First-principles data

| crystal | symmetry | system | functional | remark | result |
|---|---|---|---|---|---|
| ZnGeO3 ilmenite | - | +1.5% [1-100]/[0001] shear strain | DFT (PBEsol) | - | energy relative to the unstrained cell 0.184 meV/atom; shear stress 0.406 GPa |
| Cr1 Mo1 O8 Sm2 | I-4m2 | ε_[001] = +1.5%, uniaxial | MACE-MPA-0 (machine-learned potential) | - | energy relative to the unstrained cell 2.180 meV/atom; uniaxial stress, positive in tension 3.031 GPa |
| Mn4 Nb1 Ti3 | Pmmm | +2.25% [010]/[100] shear strain | PET-OMat-S (machine-learned potential) | - | energy relative to the unstrained cell 1.098 meV/atom; shear stress 1.125 GPa |
| CaGe3S4 | Pm | +1.2% biaxial strain in the (010) plane | DFT-LDA | doubtful: the cells may differ in a second way, such as a distortion that only some of them made, so their differences needn't come from the stated change | energy relative to the unstrained cell -2.983 meV/atom |